## CoNb2O6 (Pbcn)
r2SCAN+U results
site moments (Co): 2.61 μB